Computed values

- P3221 SiO2(01-11) on F-43m ZnTe(110): r²SCAN+rVV10 shortest interatomic distance across the interface 1.84 Å
- silica (110) (I-42d) deposited on Sb2Te2Se (0001) (R-3m): r²SCAN+rVV10 shortest interatomic distance across the interface 2.59 Å
- P63/mmc Hf(10-11) on Pca21 HfO2(110): r²SCAN+rVV10 shortest interatomic distance across the interface 2.02 Å, dipole-induced potential shift at the interface 1.54 eV
- tantalum nitride (10-11) (P-62m) deposited on niobium dioxide (100) (I41/a): r²SCAN+rVV10 shortest interatomic distance across the interface 1.94 Å, dipole-induced potential shift at the interface 0.03 eV
- Co2FeGa (110) (Fm-3m) deposited on molybdenum trioxide (100) (Pnma): r²SCAN+rVV10 shortest interatomic distance across the interface 1.93 Å, dipole-induced potential shift at the interface -1.83 eV
- zirconium monotelluride (11-20) (P-6m2) deposited on strontium indate (100) (Pnma): r²SCAN+rVV10 shortest interatomic distance across the interface 1.93 Å, dipole-induced potential shift at the interface -0.05 eV
- palladium (100) (Fm-3m) deposited on lanthanum oxytelluride (101) (I4/mmm): r²SCAN+rVV10 shortest interatomic distance across the interface 2.36 Å, dipole-induced potential shift at the interface 3.40 eV
- molybdenum (110) (Im-3m) deposited on dicalcium aluminate (010) (Ima2): r²SCAN+rVV10 shortest interatomic distance across the interface 2.02 Å, dipole-induced potential shift at the interface 1.17 eV
- Pm-3m HoHg(110) on P-3m1 CaMg2Bi2(0001): r²SCAN+rVV10 shortest interatomic distance across the interface 2.73 Å, dipole-induced potential shift at the interface 0.518 eV
- carbon (0001) (P63/mmc) deposited on copper indium oxide (01-12) (R-3m): r²SCAN+rVV10 shortest interatomic distance across the interface 2.88 Å, dipole-induced potential shift at the interface -0.32 eV
- YMg (100) (Pm-3m) deposited on Na3AgO2 (001) (Ibam): r²SCAN+rVV10 shortest interatomic distance across the interface 2.07 Å, dipole-induced potential shift at the interface 2.56 eV
- Fm-3m Au(111) on Fm-3m LiI(100): r²SCAN+rVV10 shortest interatomic distance across the interface 2.94 Å, dipole-induced potential shift at the interface 0.814 eV
- nickel monoaluminide (110) (Pm-3m) deposited on calcium oxide (100) (Fm-3m): r²SCAN+rVV10 shortest interatomic distance across the interface 1.88 Å, dipole-induced potential shift at the interface 2.57 eV
- ruthenium (10-10) (P63/mmc) deposited on zinc cyanamide (100) (I-42d): r²SCAN+rVV10 shortest interatomic distance across the interface 1.97 Å, dipole-induced potential shift at the interface 0.451 eV
- Fm-3m ScAs(100) on P-62m CaP(10-10): r²SCAN+rVV10 shortest interatomic distance across the interface 2.68 Å, dipole-induced potential shift at the interface 1.25 eV
- zinc gallate (100) (Fd-3m) deposited on cobalt(II,III) oxide (100) (Fd-3m): r²SCAN+rVV10 shortest interatomic distance across the interface 1.90 Å